Simulation summary

When CuBS2 [I-42d] is calculated with r²SCAN, the unit cell volume is 225.0 Å³, the number of atoms in the cell is 16 and the volume per atom is 14.06 Å³.